Computed values

Calculations on CaRhAl4Si2 in P4/mmm, tetragonal with r2SCAN yield a cell volume of 142.3 Å³ and a number of atoms in the cell of 8.
Calculations on Li2CuTeS3I in Cm, monoclinic with PBE yield a cell volume of 388.3 Å³ and a number of atoms in the cell of 16.
Calculations on Ga4P3Bi in Amm2, orthorhombic with GFN1-xTB (tight binding) yield a cell volume of 414.6 Å³ and a number of formula units Z of 2.
With MACE-MPA-0 (machine-learned potential), we obtain for orthorhombic PdSn a cell volume of 159.5 Å³ and a number of formula units Z of 4.
Calculations on HgF2 in Fm-3m, cubic with PBE+D3(BJ) yield a cell volume of 176.8 Å³ and a number of formula units Z of 4.
With r2SCAN+D3(BJ)-ATM, we obtain for magnesite (MgCO3) in R-3c a cell volume (hexagonal axes, 30 atoms) of 276.2 Å³ and a volume per atom of 9.205 Å³.
Calculations on In3Al2AsN2P2 in Cm, monoclinic with r2SCAN yield a cell volume (Z = 2) of 384.7 Å³.
With PBEsol, we obtain for ScPt2Zn2Ga2 in R-3m, rhombohedral a cell volume (hexagonal axes, Z = 3) of 336.7 Å³.
Calculations on TaSi4C5 in R3m, rhombohedral with PBEsol yield a cell volume (hexagonal axes, 30 atoms) of 332.0 Å³.
Calculations on In2TeS in Ima2, orthorhombic with PBE yield a cell volume of 488.2 Å³ and a number of formula units Z of 4.
With r2SCAN, we obtain for SrLuAgSe3 in C2/m, monoclinic a cell volume (Z = 4) of 613.9 Å³.
Calculations on YURh4B4C2 in Cmmm, orthorhombic with r2SCAN (remark: doubtful) yield a cell volume of 295.2 Å³, a number of formula units Z of 2 and a volume per atom of 12.30 Å³.